Computed values

[DFT-r2SCAN] LiSr3AuO6 in R-3c: lithium electric field gradient (Vzz) = -0.061 ×10²¹ V/m², EFG asymmetry parameter η at the Li site = 0.00, Li NQCC (absolute value) = 0.059 MHz, highest NQR transition frequency for Li = 0.029 MHz, strontium electric field gradient (Vzz) = -4.69 ×10²¹ V/m², EFG asymmetry parameter η at the Sr site = 0.64
[r2SCAN with HSE06 band edges] CuSi2P3 in Cc, Si on Cu's site, in the growth that favours it most (remark: further charges may be stable): formation energy for EF in the middle of the band gap = 1.93 eV
[DFT-r2SCAN] HoBi2O4I in P4/mmm, temperature: 300 K: frequency at 50% cumulative lattice thermal conductivity = 61 cm^-1, frequency at 90% cumulative lattice thermal conductivity = 282 cm^-1
[DFT-r2SCAN] Mg2Ag3 in I4/mmm: imaginary dielectric function ε2 (interband only) at 3 eV = 6.0, imaginary dielectric function ε2 (interband only) at 5 eV = 2.8
[vdW-DF-C09] GeSe3 in P2_1/m, -0.8% equibiaxial strain in (001): theoretical VBM–CBM gap = 0.00 eV [experiment: GeSe3 (amorphous): optical gap 2.09 eV (film, PECVD, as-deposited, contains hydrogen, Tauc plot)]
[DFT-r2SCAN] Y2Ti2O5Se2 in I4/mmm, temperature: 300 K: lattice thermal conductivity along the a axis = 7.2 W/(m·K), κph ∥ b = 7.2 W/(m·K), κph ∥ c = 2.8 W/(m·K)
[r2SCAN+D3(BJ)] CdPbO2 in Pmm2, under 8 GPa: volume = 14.4 A^3/atom
[r2SCAN+U] Mn7SbO8(AsO4) in Imma: elastic shear modulus = 48 GPa, elastic modulus = 129 GPa
[r2SCAN+rVV10] C18H13Cl2N3OS in P-1: shortest C–H distance = 1.07 Å, shortest C–N distance = 1.29 Å, shortest C–O distance = 1.35 Å, N–N nearest-neighbor distance = 1.35 Å, C–C nearest-neighbor distance = 1.38 Å, shortest C–Cl distance = 1.72 Å
[DFT-r2SCAN] GdPdIn in P31m, neutral palladium vacancy (9-fold site), calculated in a cell of 27 atoms: near-Fermi-level density of states (DOS, window half-width ≈ 0.4 eV) = 0.588 states/eV per atom, spin polarization around the Fermi energy = -1.25 %, net magnetic moment of the simulation cell (spin only) = 67.62 μ_B, maximum local spin moment = 7.228 μ_B
[DFT-PBEsol] YRhF6 in R-3 (remark: doubtful): unit-cell parameter a = 5.495 Å
[r2SCAN with spin–orbit coupling] C12H12O3SeW in P-1: spin splitting of the valence band = 0.00 meV, VB spin-splitting coefficient α = 0.00 eV Å, conduction-band spin splitting Δc = 0.00 meV, spin-splitting parameter α of the conduction band = 0.00 eV Å
[r2SCAN+rVV10 shifted to the HSE06 gap] C11H17CdCl2N3 in P-1: long-wavelength index of refraction = 1.72, electronic dielectric constant = 2.97, n at 589 nm = 1.76, optical birefringence (λ → ∞) = 0.224, double refraction for 589 nm light = 0.265, Abbe coefficient = 25
[r2SCAN+rVV10] CdIn2GeN4 in I-42m, (102) surface: γ_surf = 1.83 J m-2
[v2-sregTM] Li5InO4 in C2/m: me* = 0.52 m0
[r2SCAN+rVV10] C22H34I6N2Pd2 in P-1: shortest H–C distance = 1.08 Å, shortest N–C distance = 1.35 Å, shortest Pd–I distance = 2.60 Å
[DFT-r2SCAN] MnRhP in P-62m: average partial charge on manganese by Bader partitioning = 0.99 e, average partial charge on rhodium by Bader partitioning = -0.37 e, average partial charge on phosphorus by Bader partitioning = -0.61 e
[r2SCAN+U] SrIn2CrF8 in P-1: theoretical VBM–CBM gap = 2.05 eV
[DFT-r2SCAN] chalcopyrite GaAlAs2 in I-42d: bulk modulus = 74 GPa
[r2SCAN+rVV10] KReH2Cl8 in P-1: average spin moment per Re atom including induced moments = 2 μ_B
[r2SCAN+D3(BJ)] IrSnSe4 in C2/m, two-dimensional (2D) nanosheet, layer number N = 1: mean nearest-neighbour distance = 2.515 Å, vertical distance between the top and bottom atoms = 3.039 Å, unit-cell parameter a = 3.646 Å, b lattice parameter = 6.605 Å
[r2SCAN+U] NaMn3(CO3)4 in R32: Mn 3d PDOS per atom integrated over occupied states = 5.1, Mn 3d-band center vs. EF (occupied states) = -2.91 eV, C 2p PDOS per atom integrated over occupied states = 1.4, C 2p-band center vs. EF (occupied states) = -7.37 eV, O 2p PDOS per atom integrated over occupied states = 4.8, O 2p-band center vs. EF (occupied states) = -4.58 eV
[DFT-r2SCAN] NbGa2 in I41/amd: energy width ΔE of the hyperbolic window = 0.00 eV, avg. Im ε_inter for λ from 800 to 2500 nm = 35
[DFT-r2SCAN] Cs2C3HO3N3·2H2O in Imm2: bulk modulus divided by modulus of rigidity = 2.57, longitudinal sound velocity = 3.43 km/s, sound velocity vT (shear mode) = 1.74 km/s, average sound speed v_avg = 1.95 km/s, TD = 243 K, minimal lattice thermal conductivity (k_min) = 0.68 W/(m·K)